First-principles data

[DFT (r2SCAN)] CoPt4 [I4/mmm, No. 139]: density of states at the Fermi level with spin-orbit coupling = 0.95 per eV per atom, cohesive energy including spin-orbit coupling = 5.12 eV atom⁻¹
[r²SCAN+rVV10] interface between Zr(0001) and YF3(010): metal–substrate distance = 1.31 Å